Calculated properties

| Crystal | Symmetry | Theory | Result |
|---|---|---|---|
| PbGa₂At₆ | R3, no. 146 | r2SCAN+rVV10 | E_above_hull 0.0 meV/atom; volumetric mass density 6.91 g/cc; formation energy with SOC -0.328 eV/atom |
| GaScRb₂I₆ | R3̄, no. 148 | r2SCAN+rVV10 | E_above_hull 57 meV/atom; atomization energy per atom 3.07 eV/atom; volumetric mass density 4.22 g/cc; formation energy with SOC -1.292 eV/atom |
| La₂H₄Po | R3̄m, no. 166 | DFT (r2SCAN) | E_above_hull 2 meV/atom; atomization energy per atom 3.71 eV/atom; volumetric mass density 6.74 g/cc; formation energy with SOC -0.916 eV/atom |
| AlRuCoTi | F4̄3m, no. 216 | DFT (r2SCAN) | E_above_hull 0.0 meV/atom; atomization energy per atom 5.57 eV/atom; volumetric mass density 7.53 g/cc |
| TiLi₅P₃ | C2/c, no. 15 | DFT (r2SCAN) | E_above_hull 12 meV/atom; atomization energy per atom 3.41 eV/atom; volumetric mass density 1.95 g/cc |
| Rb2FeSbF6 | I4/mmm | r2SCAN+U | E_above_hull 215 meV/atom; volumetric mass density 4.12 g/cc; formation energy with SOC -2.484 eV/atom |
| Rb₆TeI₂Br₂ | C2/m, no. 12 | r2SCAN+rVV10 | E_above_hull 72 meV/atom; atomization energy per atom 2.81 eV/atom; volumetric mass density 3.13 g/cc; formation energy with SOC -1.591 eV/atom |
| C₁₃H₁₄ClNO₇S | P1̄, no. 2 | r2SCAN+rVV10 | E_above_hull 280 meV/atom; atomization energy per atom 4.76 eV/atom; volumetric mass density 1.61 g/cc |